Calculated properties

When C24F16N2 [P21/c, #14] is calculated with SevenNet-l3i5+D3(BJ) (machine-learned potential), the volume of the conventional unit cell is 1014 Å³ and the number of formula units Z is 2. We ran PET-OMat-S (machine-learned potential) on PbBi2TiO6 [R3, #146] and found that its volume of the conventional unit cell (hexagonal axes, 30 atoms) is 468.0 Å³ and its volume per atom is 15.60 Å³. When Li3VO4 [Pmn21] is calculated with MACE-MPA-0 (machine-learned potential), the volume of the conventional unit cell (Z = 2) is 178.6 Å³. When YScV2O8 [I-4] is calculated with DFT-LDA, the volume of the conventional unit cell is 252.6 Å³ and the number of atoms in the cell is 24. When FeNiGe [P63/mmc, #194] is calculated with DFT (PBE), the volume of the conventional unit cell is 73.61 Å³, the number of atoms in the cell is 6 and the volume per atom is 12.27 Å³. When Tm2GaSi [P21/m, #11] is calculated with DFT (r2SCAN), the volume of the conventional unit cell (8 atoms) is 172.3 Å³. We ran Stillinger-Weber (force field) on Cd4Zn2SSe5 [P1, #1] and found that its volume of the conventional unit cell is 305.8 Å³ and its number of formula units Z is 1. When MnBBiO [Pmc21, #26] is calculated with DFT (PBEsol), the volume of the conventional unit cell (Z = 2) is 135.7 Å³. When IrAg7 [Fm-3m, #225] is calculated with DFT (r2SCAN), the volume of the conventional unit cell is 536.8 Å³ and the number of formula units Z is 4. We ran PET-OMat-S (machine-learned potential) on NpCo2 [R-3m, #166] (remark: doubtful) and found that its volume of the conventional unit cell (hexagonal axes) is 246.2 Å³ and its number of atoms in the cell is 18. When Sr16Al24O48NSe3 [F-43m, #216] is calculated with DFT (r2SCAN), the volume of the conventional unit cell (Z = 4) is 6388 Å³. When Tb4Ga13 [P2/m, #10] is calculated with DFT (r2SCAN), the volume of the conventional unit cell is 341.9 Å³, the number of atoms in the cell is 17 and the volume per atom is 20.11 Å³. We ran WC on CsBC [P63/mmc] and found that its volume of the conventional unit cell is 87.45 Å³, its number of atoms in the cell is 6 and its volume per atom is 14.58 Å³. We ran hybrid DFT (HSE06) on MgZnTiO4 [Imma, #74] and found that its volume of the conventional unit cell is 298.2 Å³ and its number of atoms in the cell is 28. We ran PET-MAD-S 1.6 (machine-learned potential) on Ca3In2Ga [Cmmm] and found that its volume of the conventional unit cell is 322.4 Å³ and its number of atoms in the cell is 12. We ran DFT (PBEsol) on EuGeP2 [P3m1, #156] and found that its volume of the conventional unit cell is 105.3 Å³ and its number of formula units Z is 1. We ran DFT (r2SCAN) on Sc2SiTe [P63/mmc, #194] and found that its volume of the conventional unit cell (Z = 2) is 185.4 Å³. When RbBeScSe3 [Cmcm, #63] is calculated with r²SCAN+rVV10, the volume of the conventional unit cell is 594.2 Å³ and the number of formula units Z is 4. When ordered Ge0.6Si0.4 [Imm2, #44] is calculated with DFT (r2SCAN), the volume of the conventional unit cell is 432.4 Å³, the number of atoms in the cell is 20 and the volume per atom is 21.62 Å³. When elpasolite Cs2KCuF6 is calculated with hybrid DFT (HSE06), the volume of the conventional unit cell is 735.4 Å³ and the number of formula units Z is 4. We ran hybrid DFT (HSE06) on Na2YAgI5Br [P1, #1] and found that its volume of the conventional unit cell is 390.0 Å³ and its number of atoms in the cell is 10. When PtSSe [P-6m2, #187] is calculated with PBE+D3(BJ), the volume of the conventional unit cell is 112.2 Å³ and the number of formula units Z is 2. When YMgZn [Pnma, #62] is calculated with DFT (r2SCAN), the volume of the conventional unit cell is 266.6 Å³ and the number of atoms in the cell is 12. We ran r²SCAN+U on Rb2HgCoF6 [Fm-3m, #225] and found that its volume of the conventional unit cell is 646.0 Å³ and its number of formula units Z is 4. We ran N12 on β-PbO2 [P42/mnm] and found that its volume of the conventional unit cell (Z = 2) is 84.70 Å³ and its volume per atom is 14.12 Å³. We ran TM on HgMg3Te2Se2 [Amm2, #38] and found that its volume of the conventional unit cell is 478.9 Å³ and its number of formula units Z is 2. We ran DFT (r2SCAN) on CuAlTeSe [Cc] and found that its volume of the conventional unit cell (16 atoms) is 390.1 Å³. We ran SOGGA11 on NiAg3In2 [P2/m, #10] and found that its volume of the conventional unit cell (Z = 1) is 113.5 Å³. We ran DFT-LDA on Ba2BiSbS6 [Fm-3m, #225] and found that its volume of the conventional unit cell is 1047 Å³ and its number of atoms in the cell is 40. We ran DFT (r2SCAN) on ScZrTe2 [P63/mmc, #194] and found that its volume of the conventional unit cell (8 atoms) is 197.8 Å³. We ran TM on SrMnSeO6 [P312, #149] and found that its volume of the conventional unit cell is 113.6 Å³ and its number of formula units Z is 1. When CeIn3 [Pm-3m, #221] is calculated with DFT (r2SCAN), the volume of the conventional unit cell (Z = 1) is 103.6 Å³ and the volume per atom is 25.90 Å³.